Task: estimate the DFT (r2SCAN) result for AlGa₅ [P2₁/m, No. 11].
Answer: permittivity at 633 nm (ε1) -31 and permittivity at 633 nm (ε2) 49